r²SCAN run on ZnCaSi (P4/nmm, no. 129) finished: phonon-induced electrical resistivity parallel to the basal plane at 300 K = 29.49 μΩ cm, EPC constant λ = 0.188, average distance an electron travels between collisions at 300 K = 14.42 nm
r²SCAN run on Zn3CaSr2 (P4/mmm, no. 123) finished: phonon-induced electrical resistivity parallel to the basal plane at 300 K = 24.14 μΩ cm, phonon contribution to the c-axis resistivity at 300 K = 32.09 μΩ cm, EPC constant λ = 0.470, average distance an electron travels between collisions at 300 K = 5.722 nm